| Crystal | Space group | Theory | Result |
|---|---|---|---|
| monoclinic Hf₃Al₇ | C2/m, no. 12 | r2SCAN | D(EF) with spin-orbit interaction 0.38 per eV per atom; cohesive energy per atom with spin-orbit coupling (SOC) 4.76 eV/atom |
| BiPt2Te2 | P63/mmc | r2SCAN+rVV10 | D(EF) with spin-orbit interaction 0.46 per eV per atom |
| monoclinic NiPdAu₂O₄ | C2/m, no. 12 | r2SCAN+U | D(EF) with spin-orbit interaction 0.08 per eV per atom |
| orthorhombic V₂Pt | Fmmm, no. 69 | r2SCAN | D(EF) with spin-orbit interaction 1.05 per eV per atom; cohesive energy per atom with spin-orbit coupling (SOC) 5.19 eV/atom |
| monoclinic Rb₂K₃TeO₆ | C2/m, no. 12 | r2SCAN | D(EF) with spin-orbit interaction 0.80 per eV per atom |
| cubic TaNb₆Ga | Pm-3, no. 200 | r2SCAN | D(EF) with spin-orbit interaction 0.76 per eV per atom |
| tetragonal Ag₃Au₄ | I4/mmm, no. 139 | r2SCAN | D(EF) with spin-orbit interaction 0.27 per eV per atom |
| Y2Pt4GaSn3 | P-4m2 | r2SCAN | D(EF) with spin-orbit interaction 0.46 per eV per atom |
| monoclinic Ca₄IrPt | C2/c, no. 15 | r2SCAN | D(EF) with spin-orbit interaction 0.42 per eV per atom; cohesive energy per atom with spin-orbit coupling (SOC) 3.87 eV/atom |
| Rh8Pt2Sn | C2/m | r2SCAN | D(EF) with spin-orbit interaction 1.25 per eV per atom |
| orthorhombic Au₄GaSn₅ | Immm, no. 71 | r2SCAN | D(EF) with spin-orbit interaction 0.37 per eV per atom |
| Na4AuSn | Fmmm | r2SCAN | D(EF) with spin-orbit interaction 0.37 per eV per atom |
| Sc3Ni8Sn | R3m | r2SCAN | D(EF) with spin-orbit interaction 0.83 per eV per atom |
| orthorhombic Au₃In₂Sn | Immm, no. 71 | r2SCAN | D(EF) with spin-orbit interaction 0.36 per eV per atom |
| tetragonal Pd₂Au₂Zn | I4/mmm, no. 139 | r2SCAN | D(EF) with spin-orbit interaction 0.26 per eV per atom |
| orthorhombic ScHfCu₂Al₄ | Amm2, no. 38 | r2SCAN | D(EF) with spin-orbit interaction 0.49 per eV per atom; cohesive energy per atom with spin-orbit coupling (SOC) 4.45 eV/atom |